With r2SCAN, we obtain for intermetallic Zr₄Nb₃Pb (Im3̄m) a magnetic moment per formula unit of 3.26 μB.
Calculations on Cs2PbO2F2 (I4/mmm) with r2SCAN+rVV10 yield a magnetic moment per formula unit of 0.00 μB.
Calculations on CrCuSr₂O₃S (P4/nmm) with HSE06 (remark: other calculations of this phase find no net moment) yield a magnetic moment per formula unit of 3.00 μB.
With HSE06, we obtain for the nickel molybdenum oxide Ni₂Mo₃O₈ (P6₃mc) a magnetic moment per formula unit of 0.00 μB.